First-principles data

With r2SCAN+rVV10, we obtain for orthorhombic NiScThN3 (Imm2) a total magnetic moment per formula unit of 0.00 μB.